Computed values

[r2SCAN+rVV10] La3CTe2 [C2/c]: density of states at the Fermi level = 0.43 per eV per atom